Calculated properties

intermetallic LaHf₂Zn₉ [R3̄m] | r2SCAN | unsigned on-site spin magnetic moment (Hf, w/ SOC) 0.45 μ_B | net spin magnetisation including spin-orbit coupling 1.92 μB per formula unit
CaMnGe (calcium manganese germanide) [P4/nmm], calculated at 300 K | r2SCAN | κ_lat (a axis) 7.8 W/m·K | phonon thermal conductivity along b 7.8 W/m·K | lattice thermal conductivity along the c axis 4.7 W/m·K